[r2SCAN and r2SCAN+rVV10] Ca2MgSbAs (Cmc21) (remark: signs depend on the cell's orientation): electrons' part of the Pockels coefficient (r33) = -0.03 pm/V, electrons' part of the Pockels coefficient (r42) = 0.60 pm/V, electrons' part of the Pockels coefficient (r51) = -0.39 pm/V, electrons' part of the Pockels coefficient (r23) = 0.59 pm/V, electrons' part of the Pockels coefficient (r13) = -0.39 pm/V
[DFT (r2SCAN)] SmAuAs2 (Pnma): energy of formation = -0.87 eV/atom
[DFT (r2SCAN)] Mn3Si (trimanganese silicide) (I4/mmm): permittivity at 633 nm (ε1) = 6.7, permittivity at 633 nm (ε2) = 24
[DFT (r2SCAN)] Sc5HfP6 (C2/m): interband ε2 (3 eV) = 12, interband ε2 (5 eV) = 9.7
[r2SCAN with HSE06 band edges] Zr5Si3/InAs(110) interface (remark: this method failed a lab check: a barrier's change between two contacts on one III–V crystal; this method failed a lab check: a barrier's change between two nitrides or other such compounds on Si or Ge): electron barrier = -0.440 eV, hole barrier = 0.689 eV
[WC] Zr3N2 (R-3c), substitutional Pb impurity at the Zr site (PbZr), x_Pb = 16.7%: density of states within about 0.4 eV of the Fermi level = 0.397 states/eV per atom
[DFT (r2SCAN)] V3SiB4 (Pmmm): volume = 8.8 Å³/atom
[DFT (r2SCAN)] YRu2GeP (I4mm): absorption of a small sphere in water (400 to 700 nm) = 16 μm²/μm³, absorption of a small sphere in water (700 to 1350 nm) = 7.5 μm²/μm³
[r2SCAN+rVV10] Ca2IrSi (R3m): interband ε2 (0.5 eV) = 47, interband ε2 (0.75 eV) = 23, interband ε2 (1 eV) = 10, interband ε2 (1.25 eV) = 6.3, interband ε2 (1.5 eV) = 5.2, interband ε2 (2 eV) = 8.1
[DFT (r2SCAN)] RbNiUS3 (Cmcm): net moment = 0.17 μB/atom
[r2SCAN+rVV10] Sb4As2Se3 (C2/m): net moment = 0.00 μB/atom
[MACE-MPA-0 (machine-learned potential)] Nb5Ga (P2/m), [100] axis strained uniaxially by +0.75%: energy relative to the unstrained cell = 0.341 meV/atom, uniaxial stress, positive in tension = 0.845 GPa
[r2SCAN+rVV10] alpha-dinitrogen tetroxide: calculated band gap = 3.13 eV
[DFT (r2SCAN)] Y(BH4)3 (yttrium borohydride) (Fm-3c): electron Frohlich coupling = 2.77, electron polaron binding = 174 meV, electron polaron mass = 1.5 m_e, hole Frohlich coupling = 3.13, hole polaron binding = 198 meV, hole polaron mass = 2.7 m_e
[r2SCAN+rVV10] C11H10CdN2O5 (P-1): elastic constant (C24) = 0.6 GPa, elastic constant (C25) = 0.8 GPa, elastic constant (C26) = 4.9 GPa, elastic constant (C34) = 9.4 GPa, elastic constant (C35) = 5.1 GPa, elastic constant (C36) = 4.8 GPa
[rigid-ion Morse (force field)] ordered Ge0.75Si0.25O2 (C2/m): volume = 9.1 Å³/atom